Calculated properties

orthorhombic ScPd5 (Cmmm) by r2SCAN → principal component of the electric field gradient at the scandium site 0.60 ×10²¹ V/m², EFG asymmetry parameter η at the Sc site 0.22, Sc quadrupolar coupling constant C_Q (absolute value) 3.21 MHz, position of the highest-frequency peak in the scandium NQR spectrum 0.685 MHz
NaAgZrSe3 (P21/m) by r2SCAN → principal component of the electric field gradient at the zirconium site -3.38 ×10²¹ V/m², EFG asymmetry parameter η at the Zr site 0.91, Zr quadrupolar coupling constant C_Q (absolute value) 14.4 MHz, position of the highest-frequency peak in the zirconium NQR spectrum 3.86 MHz